When Ta2AuAl (I4/mmm) is calculated with SevenNet-l3i5 (machine-learned potential), the cell volume (8 atoms) is 137.3 Å³.

When Fr2AgAuS2 (C2/m) is calculated with r²SCAN+D3(BJ), the cell volume (12 atoms) is 410.9 Å³.

We ran PET-OMAD-S+D3(BJ) (machine-learned potential) on α-MgCl2 (R-3m) and found that its cell volume (hexagonal axes, Z = 3) is 188.8 Å³.

We ran r2SCAN on In₂Ga₂AlP₅ (No. 44) and found that its cell volume is 447.1 Å³ and its number of atoms in the cell is 20.

We ran r2SCAN on NaSrBiSe₃ (No. 12) and found that its cell volume (24 atoms) is 681.4 Å³.

We ran BEEF-vdW on SrMgCuZn (No. 160) and found that its cell volume (hexagonal axes, Z = 3) is 300.3 Å³.

We ran r²SCAN+U on KInUCl6 (P-31c) and found that its cell volume is 628.2 Å³ and its number of formula units Z is 2.

When TaPt₅ (No. 10) is calculated with HSE12s, the cell volume (Z = 1) is 92.07 Å³.